| formula | space group | functional | result |
|---|---|---|---|
| AgAlTi2O6 | P4/mmm | MACE-MPA-0 (machine-learned potential) | unit cell volume (10 atoms) 112.8 Å³ |
| BiSn3Mg4Ba2 | P-4m2 | r²SCAN | unit cell volume (10 atoms) 299.6 Å³ |
| AlBP2 | Pmm2 | r2SCAN+D3(BJ) | unit cell volume (Z = 4) 318.1 Å³; volume per atom 19.88 Å³ |
| TaNi2Si2 | I4/mmm | HSE06 | unit cell volume 125.6 Å³; number of atoms in the cell 10 |